First-principles data

formula	space group	theory	result
NH$_{4}$BAsO$_{4}$F	Cc	r²SCAN+rVV10	hole DOS effective mass 19 mₑ; valence band effective density of states N$_{v}$ at room temperature 2e+21 cm^-3; energy offset between the first and second valence bands 0.00 eV
BaSe2S	P-421m	HSE06+SOC	a-axis electrical conductivity per relaxation time σ/τ of the undoped material at 900 K 0.00011 ×10¹⁸ per Ω m s; σ$_{c}$/τ (undoped, 900 K) 5.4e-05 ×10¹⁸ per Ω m s